DFT results

cubic ZrOS, substitutional Cl impurity at the O site (Cl_{O})
functional: r2SCAN with HSE06 band edges
(+/0) level relative to the valence band maximum: 3.29 eV
(+/0) level's depth below the conduction band minimum: 0.25 eV

monoclinic As2SeS2 (space group P2_1/c), native Se interstitial (Se_{i}), at the defect's most favorable μ limit
functional: r2SCAN+rVV10 with HSE06 band edges
remark: further charges may be stable
defect formation enthalpy with the Fermi energy at midgap: 0.89 eV

pyrochlore AlF3, temperature: 300, grain: 1
functional: Boltzmann equation in r2SCAN
isotropic average of the lattice thermal conductivity tensor at 300 K (Boltzmann transport, r2SCAN meta-GGA): 13.92 W/m-K
lowest directional κL at 300 K (r2SCAN, phonon BTE): 13.92 W/m-K
ratio of maximum to minimum directional lattice thermal conductivity at 300 K from the Boltzmann transport equation with the r2SCAN functional: 1.00
average phonon broadening relative to mode frequency at 300 K from the BTE with the r2SCAN functional: 1.00 %
coherence fraction κC/(κP + κC) at 300 K from r2SCAN BTE calculations: 5.45 %
isotropically averaged lattice contribution to the thermal conductivity at 300 K for a crystallite size of 1 nm (Boltzmann equation, r2SCAN functional): 1.54 W/m-K
expt.: AlF3 (phase not stated): thermal conductivity = 0.31 W/(m K) (cross-plane, 0.194-0.544 um film on sapphire)

Ag3CuSe2 (space group R32), -1% biaxial strain in the (11-20) plane
functional: HSE03
computed band gap: 0.3 eV

monoclinic Ag3SnSb (space group P2_1/m)
functional: r2SCAN meta-GGA
cell volume per atom: 22 Å^3/atom

Sr6In2Ga (space group Fmmm)
functional: r2SCAN meta-GGA
N(EF): 0.74 per eV per atom

amorphous WO3, Co on W's site, mean over sites
functional: HSE06 hybrid DFT
remark: this method failed its lab check; a learned potential made the glass
(0/-) level relative to the valence band maximum: 2.29 eV
(0/-) level's depth below the conduction band minimum: 1.47 eV
(2-/3-) level relative to the valence band maximum: 1.84 eV
(2-/3-) level's depth below the conduction band minimum: 1.93 eV
(3-/4-) level relative to the valence band maximum: 2.74 eV
(3-/4-) level's depth below the conduction band minimum: 1.03 eV

orthorhombic Sr4Al5Sn (space group Amm2)
functional: WC
DOS near EF (about ±0.2 eV): 0.528 states/eV per atom

TiNbPd2 (space group P4/mmm)
functional: r2SCAN meta-GGA
net magnetization: 0.0 μ_B/atom

Ca4NiO5 (space group C2/m)
functional: r2SCAN meta-GGA
shear modulus: 78 GPa
tensile modulus: 195 GPa

tetragonal MgSO4 (100) surface (space group I-4), 13.1 Å thick film
functional: DFT-LDA
CBM depth below vacuum: 3.6 eV

hexagonal YZrNi8B2 (space group P6/mmm)
functional: r2SCAN meta-GGA
elastic modulus c11: 304 GPa
elastic modulus c12: 121 GPa
elastic modulus c13: 130 GPa
elastic modulus c33: 338 GPa
elastic modulus c44: 78.5 GPa